Calculated properties

1. Mo3B2 (P4/mbm): SOGGA cell volume (10 atoms) 111.4 Å³, volume per atom 11.14 Å³